Computed values

Te4S (P3221) by DFT-r2SCAN → unit cell volume (15 atoms) 512.4 Å³
Th₃CoPd₂ (P2₁/m, monoclinic) by DFT-r2SCAN → unit cell volume 281.2 Å³, number of atoms in the cell 12
Au2CuSn3 (P63/mmc) by PET-MAD-S 1.6 (machine-learned potential) → volume of the conventional unit cell (Z = 2) 257.7 Å³
ordered W₀.₅Mo₀.₅Rh (P4/mmm, tetragonal) by DFT (LDA) → conventional cell volume 56.40 Å³, number of atoms in the cell 4
AuBe (P213) by DFT-r2SCAN → unit cell volume 103.0 Å³, number of atoms in the cell 8, volume per atom 12.87 Å³
S (sulfur) (P3₂21, trigonal) by r2SCAN+D3(BJ) → unit cell volume (9 atoms) 215.8 Å³, volume per atom 23.98 Å³
V₅Se₂ (I4/mmm, tetragonal) by rVV10 → cell volume (14 atoms) 224.0 Å³
AuCu4In3 (Pmm2) by DFT (LDA) → conventional cell volume 136.8 Å³, number of atoms in the cell 8
Na₂PtGa (F4̄3m, cubic) by r2SCAN+rVV10 → unit cell volume 276.6 Å³, number of atoms in the cell 16
Zr₂MnIr₂CuAl₂ (Fmm2, orthorhombic) by DFT-r2SCAN → unit cell volume (64 atoms) 970.3 Å³
Nb₂Rh₅Ga (Pbam, orthorhombic) by DFT-r2SCAN → cell volume (16 atoms) 233.3 Å³
ZrRu₂Zn (Fm3̄m, cubic) by r2SCAN+rVV10 → cell volume V 241.9 Å³, number of atoms in the cell 16, volume per atom 15.12 Å³
Ba₂PbSb₂ (Immm, orthorhombic) by r2SCAN+rVV10 → unit cell volume (10 atoms) 365.6 Å³
Ca₂Mo₂NO₅ (P4/mmm, tetragonal) by vdW-DF3-opt1 → conventional cell volume (Z = 1) 120.0 Å³
Ni₃AgAl₄ (Cmmm, orthorhombic) by DFT (LDA) → unit-cell volume 196.1 Å³, number of atoms in the cell 16, volume per atom 12.26 Å³
Pb₂Zn₂Se₃Te (Cm, monoclinic) by PET-OMAD-S (machine-learned potential) → cell volume V 449.2 Å³, number of formula units Z 2